DFT results

r2SCAN + SOC run on Sc4MnRu3 [I4/mmm] finished: orbital moment of Sc for a-axis magnetisation = -0.002 Bohr magnetons
GGA-PBEsol run on Mg2RuH6 [Fm-3m] finished: min. optical phonon freq. at Γ (imag. as negative) = 181.0 1/cm, relative permittivity εr (electronic contribution, averaged over directions) = 5.462, zero-frequency electronic refractive index (directional average) = 2.337, signed birefringence (nε − nω) = 0.000
r²SCAN run on SrZn2Ti2O7 [Imm2] (remark: without LO-TO splitting) finished: highest Γ-point phonon frequency = 746 1/cm
r2SCAN+rVV10 run on AgRuF7 [P21/c] finished: EFG Vzz (Ag) = -16.0 ×10²¹ V/m², EFG asymmetry (Ag) = 0.28, EFG Vzz (Ru) = -3.40 ×10²¹ V/m², EFG asymmetry (Ru) = 0.20, abs(CQ) for Ru = 37.8 MHz, highest Ru NQR frequency = 11.2 MHz
r2SCAN+rVV10 run on C11H13N5O4S [P-1] finished: ΔE(VB1–VB2) = 0.17 eV
r²SCAN run on TiSn3C4 [P3m1] finished: min. optical phonon freq. at Γ (imag. as negative) = 74.68 1/cm, 300 K lattice thermal conductivity (LTC) transverse to the c axis = 101.7 W/(m·K)
r²SCAN run on ScNiAl4 [Cmcm] finished: reflectance (λ = 450 nm) = 59 %, reflectance (λ = 550 nm) = 59 %, reflectance (λ = 633 nm) = 59 %, reflectance (λ = 650 nm) = 59 %
HSE run on AcHfIrO6 [P312] finished: largest sphere-integrated Ir moment magnitude = 0.91 Bohr magnetons, largest sphere-integrated O moment magnitude = 0.18 Bohr magnetons
r2SCAN+U shifted to the HSE06 gap run on MnTi2NbO8 [Cmmm] finished: long-wavelength limit of the optical refractive index n∞ = 2.36, optical permittivity ε_opt = 5.58, optical constant n at 589 nm = 2.47, long-wavelength refractive-index anisotropy = 0.248, 589 nm birefringence = 0.281, Abbe's number = 16
r²SCAN run on YNiSi2(001) [Cmcm], top layer YNiSi2, then YNiSi2 finished: mean in-plane tensile surface stress = 2.5 N/m
r²SCAN run on TaFe2B2 [I4/mmm] (remark: metallic, and in good metals electrons carry most of the heat) finished: B/G ratio = 1.58, vl = 6.54 km s⁻¹, vt = 3.83 km s⁻¹, mean sound velocity vm = 4.25 km s⁻¹, θD = 587 K, minimum lattice contribution to the thermal conductivity = 1.7 W/(m·K)
r²SCAN run on Hf6AuGa [Pm-3] finished: ħω_p (intraband, unscreened) = 3.08 eV, lowest plasmon energy = 16.32 eV, −ε′/ε″ (633 nm) = 0.40, fraction of incident sunlight absorbed by an opaque specimen = 35 %, luminous transmittance of a 10 nm thick film = 18 %, absorptive part ε2 of the interband dielectric function averaged from 800 to 2500 nm = 51
r²SCAN run on EuNi2Si2N [I4/mmm] finished: imaginary part of the interband dielectric function at 0.5 eV = 40, imaginary part of the interband dielectric function at 0.75 eV = 31, imaginary part of the interband dielectric function at 1 eV = 28, imaginary part of the interband dielectric function at 1.25 eV = 23, imaginary part of the interband dielectric function at 1.5 eV = 16, imaginary part of the interband dielectric function at 2 eV = 6.7
HSE06 + SOC run on Sb2TeSe2 [R3m], electrons finished: Seebeck coefficient S at T = 900 K and doping concentration 1e+19 cm⁻³ = -194 μV/K, Seebeck coefficient S at T = 900 K and doping concentration 1e+20 cm⁻³ = -157 μV/K
r2SCAN+rVV10 run on Ba4SiAs4 [P42/nmc] finished: formation energy = -1.2 eV atom⁻¹
r²SCAN run on MgHgO2 [R-3m] finished: Froehlich coupling parameter of the electron polaron = 0.847, polaron binding energy E_pol (electron) = 58 meV, effective mass of the electron polaron = 0.54 m₀, hole Fröhlich coupling constant = 1.75, hole polaron binding energy = 119 meV, polaron-renormalized hole effective mass = 3.3 m₀
r2SCAN with HSE06 band edges run on interface between RhGe and AlGaSb2 (001) (remark: this method failed a lab check: a barrier's change between two contacts on one III–V crystal; this method failed a lab check: a barrier's change between two nitrides or other such compounds on Si or Ge) finished: Schottky barrier to the conduction band = 0.46 eV, Schottky barrier to the valence band = 0.39 eV
r²SCAN run on CaPtO3 [P21/m] finished: calculated energy band gap = 1.1 eV
r²SCAN run on LiCmOSe [P4/nmm] finished: ΔE_hull = 0.0 meV per atom, cohesive energy per atom = 5.21 eV atom⁻¹, crystal density = 8.15 g/cc, net magnetic moment = 0.00 μB per formula unit, spin-orbit-corrected formation energy per atom = -2.510 eV atom⁻¹
r2SCAN+U run on MnAl2Sb2(PO4)6 [P21/c] finished: ΔE_hull = 5 meV per atom, crystal density = 3.55 g/cc, spin-orbit-corrected formation energy per atom = -2.461 eV atom⁻¹
r²SCAN run on BaZn2Al [Cmcm] (remark: elastically unstable) finished: crystal density = 4.98 g/cc
r²SCAN run on ScRu6P4 [P-6m2] finished: SC gap = 0.12 meV, relative width of the superconducting gap distribution = 43 %, London penetration length = 77 nm, ξ = 410 nm, electronic specific heat coefficient γ including electron-phonon enhancement = 15 mJ/(K² mol of formula units), DOS at EF summed over both spin channels = 0.41 per eV per atom
r²SCAN run on Ca4AgAl [P4/mmm] finished: spectral width of the indefinite-permittivity range = 0.00 eV, absorptive part ε2 of the interband dielectric function averaged from 800 to 2500 nm = 25
r²SCAN run on Nb2Au [Fmmm] finished: average Bader volume per Nb atom = 16.4 Å³, average Bader volume per Au atom = 20.1 Å³